DFT results

Q: What does r2SCAN give for monoclinic TiAu4Al (No. 12)?
A: The real part of the dielectric function at 633 nm is 7.1 and the ε2 at 633 nm is 27.

Task: estimate the r2SCAN result for Ca2BiF2 (I4/mmm).
Answer: real part of the dielectric function at 633 nm -1.3 and ε2 at 633 nm 0.33

Q: What does r2SCAN give for tetragonal WRh6Sn (No. 123)?
A: The real part of the dielectric function at 633 nm is 2.4 and the ε2 at 633 nm is 44.

Task: estimate the r2SCAN result for tetragonal La3Mg2Ag (No. 123).
Answer: real part of the dielectric function at 633 nm -7.0 and ε2 at 633 nm 15

Task: estimate the r2SCAN result for hexagonal Ni6BP2 (No. 189).
Answer: real part of the dielectric function at 633 nm 5.5 and ε2 at 633 nm 23

Task: estimate the r2SCAN result for Sc2TiNi2 (P4/mbm).
Answer: real part of the dielectric function at 633 nm -0.06 and ε2 at 633 nm 20

Task: estimate the r2SCAN result for hexagonal Ta4ZnC2As (No. 187).
Answer: real part of the dielectric function at 633 nm 2.9 and ε2 at 633 nm 21

Task: estimate the r2SCAN result for tetragonal CaIr2Ga2 (No. 139).
Answer: real part of the dielectric function at 633 nm -1.2 and ε2 at 633 nm 17

Task: estimate the r2SCAN result for CaRh3O4 (Pm-3n).
Answer: real part of the dielectric function at 633 nm 0.47 and ε2 at 633 nm 5.7

Task: estimate the r2SCAN result for monoclinic Y6PSe2S3 (No. 12).
Answer: real part of the dielectric function at 633 nm -4.6 and ε2 at 633 nm 2.5

Task: estimate the r2SCAN result for orthorhombic Ca2Pd2Al (No. 71).
Answer: real part of the dielectric function at 633 nm -7.1 and ε2 at 633 nm 8.9

Task: estimate the r2SCAN result for ZrCo2Si2 (I4/mmm).
Answer: real part of the dielectric function at 633 nm 0.49 and ε2 at 633 nm 17

Q: What does r2SCAN give for tetragonal CaYRh2 (No. 123)?
A: The real part of the dielectric function at 633 nm is -5.7 and the ε2 at 633 nm is 9.6.

Task: estimate the r2SCAN result for cubic YScRhIr (No. 216).
Answer: real part of the dielectric function at 633 nm -8.5 and ε2 at 633 nm 11

Task: estimate the r2SCAN result for rhombohedral Ca2Mg2Zn15 (No. 166).
Answer: real part of the dielectric function at 633 nm -15 and ε2 at 633 nm 31

Task: estimate the r2SCAN result for monoclinic ZrCoP (No. 11).
Answer: real part of the dielectric function at 633 nm 6.6 and ε2 at 633 nm 25

Q: What does r2SCAN give for cubic Sr2Ca6Pt (No. 225)?
A: The real part of the dielectric function at 633 nm is -8.0 and the ε2 at 633 nm is 6.6.

Task: estimate the r2SCAN result for Ca2Pt3Ge4 (Cmce).
Answer: real part of the dielectric function at 633 nm -4.5 and ε2 at 633 nm 19

Q: What does r2SCAN give for monoclinic NiCu2Zn (No. 12)?
A: The real part of the dielectric function at 633 nm is -9.2 and the ε2 at 633 nm is 16.

Task: estimate the r2SCAN result for rhombohedral Ca2Au15Sb2 (No. 166).
Answer: real part of the dielectric function at 633 nm -10 and ε2 at 633 nm 15

Task: estimate the r2SCAN result for orthorhombic YRhIn (No. 62).
Answer: real part of the dielectric function at 633 nm 3.8 and ε2 at 633 nm 17

Q: What does r2SCAN give for orthorhombic NiIrSn2 (No. 58)?
A: The real part of the dielectric function at 633 nm is -6.6 and the ε2 at 633 nm is 14.

Task: estimate the r2SCAN result for rhombohedral Ti3Nb3Si2 (No. 155).
Answer: real part of the dielectric function at 633 nm -0.62 and ε2 at 633 nm 26

Task: estimate the r²SCAN+rVV10 result for YSbOSe2 (P4/nmm).
Answer: real part of the dielectric function at 633 nm -2.5 and ε2 at 633 nm 6.7

Q: What does r2SCAN give for rhombohedral La3CoIn (No. 167)?
A: The real part of the dielectric function at 633 nm is 0.12 and the ε2 at 633 nm is 17.

Task: estimate the r²SCAN+rVV10 result for tetragonal Sc2SbTe (No. 123).
Answer: real part of the dielectric function at 633 nm 5.6 and ε2 at 633 nm 9.0

Q: What does r2SCAN give for tetragonal Ca5Au2Cd (No. 140)?
A: The real part of the dielectric function at 633 nm is -12 and the ε2 at 633 nm is 9.9.

Q: What does r²SCAN+rVV10 give for rhombohedral Sn4Bi (No. 166)?
A: The real part of the dielectric function at 633 nm is -34 and the ε2 at 633 nm is 28.

Q: What does r2SCAN give for La2Ag4InSn3 (P-4m2)?
A: The real part of the dielectric function at 633 nm is -1.1 and the ε2 at 633 nm is 18.

Task: estimate the r2SCAN result for orthorhombic YbAuSi (No. 44).
Answer: real part of the dielectric function at 633 nm 3.7 and ε2 at 633 nm 15

Q: What does r2SCAN give for tetragonal La2Ni4SbAs3 (No. 115)?
A: The real part of the dielectric function at 633 nm is 3.4 and the ε2 at 633 nm is 15.

Task: estimate the r2SCAN result for tetragonal nickel monosulfide (No. 136).
Answer: real part of the dielectric function at 633 nm -13 and ε2 at 633 nm 14